Computed values

| Formula | Space group | Case | Functional | Remark | Result |
|---|---|---|---|---|---|
| Ca5Sn2As6 | No. 55 | tin self-interstitial | r²SCAN+rVV10 with HSE06 band edges | - | zero phonon line (hole capture at charge +1) 0.40 eV; relaxation energy (hole capture at charge +1) 0.62 eV |
| Sr2Bi2O7 | No. 74 | missing strontium atom, site 4c at 0.25 0.25 0.25 | r²SCAN with HSE06 band edges | - | zero phonon line (hole capture at charge +1) 1.06 eV; relaxation energy (hole capture at charge +1) 0.69 eV; mean phonon energy (hole capture at charge +1) 30 meV; classical barrier to nonradiative capture (hole capture at charge +1) 0.05 eV |
| AgCuAl2Te4 | I-42m | Al on Cu's site | r²SCAN+rVV10 with HSE06 band edges | - | zero phonon line (electron capture at charge +1) 0.77 eV; relaxation energy (electron capture at charge +1) 0.29 eV; mean phonon energy (electron capture at charge +1) 21 meV; lower bound on the Huang Rhys factor (electron capture at charge +1) 13.4; classical barrier to nonradiative capture (electron capture at charge +1) 0.21 eV; emission peak if radiative (electron capture at charge +1) 0.49 eV |
| yttrium thiophosphate (YPS4) | No. 142 | hydrogen in an interstitial position | r²SCAN with HSE06 band edges | - | zero phonon line (hole capture at charge -1) 1.97 eV; relaxation energy (hole capture at charge -1) 1.17 eV; emission peak if radiative (hole capture at charge -1) 0.80 eV; emission width at 300 K (hole capture at charge -1) 0.61 eV |
| ordered Ga0.25Al0.75Sb | No. 215 | missing antimony atom | r²SCAN+rVV10 with HSE06 band edges | - | zero phonon line (hole capture at charge 0) 0.58 eV; relaxation energy (hole capture at charge 0) 0.39 eV; mean phonon energy (hole capture at charge 0) 17 meV; lower bound on the Huang Rhys factor (hole capture at charge 0) 22.7; classical barrier to nonradiative capture (hole capture at charge 0) 0.02 eV |
| orthorhombic Y2TiO5 | No. 62 | fluorine replacing oxygen, site 4c at 0.49 0.25 0.11 | r²SCAN with HSE06 band edges | further charges may be stable | zero phonon line (hole capture at charge 0) 4.31 eV; relaxation energy (hole capture at charge 0) 0.94 eV; mean phonon energy (hole capture at charge 0) 78 meV; lower bound on the Huang Rhys factor (hole capture at charge 0) 12.2; classical barrier to nonradiative capture (hole capture at charge 0) 3.00 eV; emission peak if radiative (hole capture at charge 0) 3.37 eV |
| palladous nitrate (Pd(NO3)2) | No. 14 | carbon replacing oxygen, site 4e at 0.33 0.19 0.96 | r²SCAN+rVV10 with HSE06 band edges | - | zero phonon line (hole capture at charge -1) 2.14 eV; relaxation energy (hole capture at charge -1) 0.44 eV; mean phonon energy (hole capture at charge -1) 71 meV; lower bound on the Huang Rhys factor (hole capture at charge -1) 6.2; classical barrier to nonradiative capture (hole capture at charge -1) 1.65 eV; emission peak if radiative (hole capture at charge -1) 1.70 eV |
| SrSnTeO6 | No. 149 | missing oxygen atom | r²SCAN with HSE06 band edges | further charges may be stable | zero phonon line (hole capture at charge 0) 2.35 eV; relaxation energy (hole capture at charge 0) 1.22 eV; mean phonon energy (hole capture at charge 0) 48 meV; lower bound on the Huang Rhys factor (hole capture at charge 0) 25.4; classical barrier to nonradiative capture (hole capture at charge 0) 0.26 eV; emission peak if radiative (hole capture at charge 0) 1.13 eV |
| cation-ordered rock-salt trilithium niobate | - | erbium replacing lithium | DFT-HSE06 | - | zero phonon line (hole capture at charge +1) 4.21 eV; relaxation energy (hole capture at charge +1) 1.17 eV; mean phonon energy (hole capture at charge +1) 75 meV; lower bound on the Huang Rhys factor (hole capture at charge +1) 15.5; classical barrier to nonradiative capture (hole capture at charge +1) 1.97 eV; emission peak if radiative (hole capture at charge +1) 3.04 eV |
| gahnite (zinc aluminate) | - | antisite zinc on the aluminum sublattice | DFT-HSE06 | further charges may be stable | zero phonon line (electron capture at charge 0) 4.92 eV; relaxation energy (electron capture at charge 0) 0.76 eV; mean phonon energy (electron capture at charge 0) 79 meV; lower bound on the Huang Rhys factor (electron capture at charge 0) 9.7; classical barrier to nonradiative capture (electron capture at charge 0) 5.66 eV; emission peak if radiative (electron capture at charge 0) 4.16 eV |
| ordered Mg0.4Cd0.6Se | No. 119 | lithium replacing magnesium | r²SCAN+rVV10 with HSE06 band edges | further charges may be stable | zero phonon line (electron capture at charge 0) 1.85 eV; relaxation energy (electron capture at charge 0) 0.57 eV; mean phonon energy (electron capture at charge 0) 23 meV; lower bound on the Huang Rhys factor (electron capture at charge 0) 24.5; classical barrier to nonradiative capture (electron capture at charge 0) 0.73 eV; emission peak if radiative (electron capture at charge 0) 1.29 eV |
| ordered Ga0.75Al0.25N | No. 215 | nitrogen self-interstitial | r²SCAN with HSE06 band edges | further charges may be stable | zero phonon line (hole capture at charge 0) 2.36 eV; relaxation energy (hole capture at charge 0) 1.48 eV; mean phonon energy (hole capture at charge 0) 67 meV; classical barrier to nonradiative capture (hole capture at charge 0) 0.13 eV; emission peak if radiative (hole capture at charge 0) 0.88 eV; emission width at 300 K (hole capture at charge 0) 0.80 eV |
| perovskite bismuth indate | No. 33 | vanadium replacing indium | r²SCAN with HSE06 band edges | - | zero phonon line (electron capture at charge +2) 2.21 eV; relaxation energy (electron capture at charge +2) 0.87 eV; mean phonon energy (electron capture at charge +2) 68 meV; lower bound on the Huang Rhys factor (electron capture at charge +2) 12.7; classical barrier to nonradiative capture (electron capture at charge +2) 0.52 eV; emission peak if radiative (electron capture at charge +2) 1.35 eV |
| silver aluminium oxide (AgAlO2) | No. 33 | manganese replacing aluminum | r²SCAN with HSE06 band edges | further charges may be stable | zero phonon line (hole capture at charge 0) 1.54 eV; relaxation energy (hole capture at charge 0) 0.70 eV; mean phonon energy (hole capture at charge 0) 57 meV; lower bound on the Huang Rhys factor (hole capture at charge 0) 12.3; classical barrier to nonradiative capture (hole capture at charge 0) 0.26 eV; emission peak if radiative (hole capture at charge 0) 0.85 eV |
| wurtzite ZnO | P63mc | Ce on Zn's site | r²SCAN with HSE06 band edges | further charges may be stable | zero phonon line (hole capture at charge +1) 1.66 eV; relaxation energy (hole capture at charge +1) 0.44 eV; mean phonon energy (hole capture at charge +1) 57 meV; lower bound on the Huang Rhys factor (hole capture at charge +1) 7.7; classical barrier to nonradiative capture (hole capture at charge +1) 0.84 eV; emission peak if radiative (hole capture at charge +1) 1.22 eV |
| molybdic anhydride (MoO3) | No. 33 | copper in an interstitial position | r²SCAN with HSE06 band edges | further charges may be stable | zero phonon line (hole capture at charge +2) 1.67 eV; relaxation energy (hole capture at charge +2) 1.32 eV; mean phonon energy (hole capture at charge +2) 62 meV; lower bound on the Huang Rhys factor (hole capture at charge +2) 21.5; classical barrier to nonradiative capture (hole capture at charge +2) 0.02 eV |